Formula	Symmetry	Functional	Volume [Å³/atom]
SrNi2Pt	No. 166	DFT (r2SCAN)	19.4